Calculated properties

Q: What does DFT-HSE06 give for In substituting for Pb in MgPbF6 (R-3) (1 in 4)?
A: The total spin moment per cell is 1 μB.

Task: estimate the DFT-r2SCAN result for AuTaS3 (Pnma).
Answer: r2SCAN E<sub>g</sub> w/o SOC 0.46 eV

Q: What does r²SCAN+rVV10 give for the ruthenium(0001)/lanthanum oxyorthosilicate (100) (X1 oxyorthosilicate type) interface?
A: The interfacial distance is 2.13 Å.

Task: estimate the DFT-r2SCAN result for Zn<sub>3</sub>Pt<sub>2</sub>IrY<sub>3</sub> (P-62m, No. 189).
Answer: unscreened plasma energy of the conduction electrons 3.49 eV, smallest principal Drude plasma energy ħω_p 3.06 eV, first (lowest) plasmon energy 13.81 eV, plasmonic quality factor −ε<sub>1</sub>/ε<sub>2</sub> at 633 nm 0.61, solar-weighted absorptance of an optically thick sample 39 % and daylight transmittance of a 10 nm film 36 %

Task: estimate the r²SCAN+U result for CoCaAs<sub>2</sub>O<sub>7</sub> (P2<sub>1</sub>/c, No. 14).
Answer: magnitude of C<sub>Q</sub>(Co) 76.8 MHz and highest pure quadrupole resonance frequency of cobalt 14.8 MHz

Q: What does DFT-r2SCAN give for PbAgK<sub>2</sub>F<sub>6</sub> (P2<sub>1</sub>/c, No. 14)?
A: The ΔH<sub>f</sub> is -2.4 eV atom⁻¹.

Q: What does DFT-r2SCAN give for InVHfC (P-6m2, No. 187)?
A: The DOS at the Fermi level is 0.33 per eV per atom.

Task: estimate the DFT-r2SCAN result for ZnCuIr<sub>2</sub>Sc<sub>4</sub> (R-3m, No. 166).
Answer: intensity reflection coefficient at 450 nm 36 %, intensity reflection coefficient at 550 nm 35 %, intensity reflection coefficient at 633 nm 43 % and intensity reflection coefficient at 650 nm 44 %

Q: What does DFT-r2SCAN give for IrNi<sub>3</sub>La<sub>2</sub>P<sub>4</sub> (P-4m2, No. 115)?
A: The net magnetization is 0.093 T and the spin polarisation P(E<sub>F</sub>) is 25 %.

Task: estimate the r²SCAN+rVV10 result for ordered KBr<sub>0.75</sub>Cl<sub>0.25</sub> (Cmmm, No. 65).
Answer: hull distance 4 meV per atom, cohesive energy per atom 3.23 eV atom⁻¹ and density 2.65 g/cc

Task: estimate the r²SCAN+rVV10 result for MoW<sub>3</sub>Te<sub>2</sub>Se<sub>6</sub> (P-6m2, No. 187).
Answer: electron band mass 0.60 m0

Q: What does DFT-r2SCAN give for the Hf<sub>3</sub>Ca<sub>2</sub>O<sub>8</sub> (100) surface (C2/m, No. 12) (Ca-terminated, with 4 O beneath, from the bulk band edges)?
A: The surface EA is -0.2 eV.

Task: estimate the DFT-r2SCAN result for melt-quenched amorphous Hf<sub>0.64</sub>Al<sub>0.36</sub>O<sub>1.511</sub>N<sub>0.206</sub> (remark: a learned potential made the glass).
Answer: static dielectric constant 16.048

Task: estimate the DFT-r2SCAN result for Pd<sub>3</sub>Sc<sub>3</sub>Ge<sub>2</sub>Si (P-62m, No. 189).
Answer: σ<sub>abs</sub>/V for a small spherical nanoparticle in water at λ = 400–700 nm 15 μm²/μm³ and σ<sub>abs</sub>/V for a small spherical nanoparticle in water at λ = 700–1350 nm 7.2 μm²/μm³

Task: estimate the r²SCAN+rVV10 with HSE06 band edges result for C2/c Ba2ZnO3(001) on I-42d AgAlS2(101).
Answer: E<sub>v</sub>(Ba<sub>2</sub>ZnO<sub>3</sub>) - E<sub>v</sub>(AgAlS<sub>2</sub>) -0.90 eV and E<sub>c</sub>(Ba<sub>2</sub>ZnO<sub>3</sub>) - E<sub>c</sub>(AgAlS<sub>2</sub>) 0.38 eV

Q: What does vdW-DF2 give for akimotoite (MgSiO<sub>3</sub>)?
A: The ΔH<sub>f</sub> is -2.9 eV atom⁻¹.
In the lab, it shows a formation enthalpy of -1486.6 kJ/mol (ilmenite, 298.15 K).